Computed values

r2SCAN+SOC gives the (100) surface of Ti5Te in Cmmm (6.0 Å film) a surface energy of 1.5 J/m2.

r2SCAN+rVV10 predicts that the (100) surface of Na3InS3 in C2/c has a surface energy of 0.4 J/m2.

r2SCAN meta-GGA gives the monoclinic calcium hafnium tin nitride Ca2HfSnN4 (111) surface in P2/m (outermost layer 2 N, subsurface Ca2HfSn) a surface energy of 1.0 J/m2.

PET-MAD-S 1.6 (machine-learned potential) gives the Ga-III (110) surface in I4/mmm (9.9 Å film) a surface energy of 0.6 J/m2. When Ga (Cmce) is measured, the mean surface energy is 0.767 J/m² (283 to 293 K).

r2SCAN meta-GGA gives the chalcopyrite MgN2Si (102) surface a surface energy of 2.4 J/m2.

r2SCAN+rVV10 predicts that the (110) surface of Ga2Te3 in Cc (remark: may be polar) has a surface energy of 0.5 J/m2.

MACE-MPA-0 (machine-learned potential) gives the orthorhombic strontium copper oxide SrCuO2 (100) surface in Cmcm (8.9 Å film) a surface energy of 0.9 J/m2.

r2SCAN meta-GGA gives the (10-10) surface of Ti2Cu3Si in P63/mmc (4.2 Å film) (remark: doubtful) a surface energy of 2.1 J/m2.

r2SCAN+rVV10 gives the (10-10) surface plane of hexagonal Ni3Sn intermetallic in P6_3/mmc (9.1 Å film) (remark: doubtful: it includes the strain energy of another functional's geometry) a surface energy of 1.8 J/m2.

r2SCAN meta-GGA predicts that the rhombohedral Cs3Ge3Hf3O16Ta (21-31) surface in R3m has a surface energy of 0.8 J/m2.

HSE06 hybrid DFT gives the (110) surface of HgF2 in Fm-3m (9.8 Å film) a surface energy of 0.4 J/m2.

r2SCAN+rVV10 predicts that the orthorhombic O5SV (101) surface has a surface energy of 0.6 J/m2.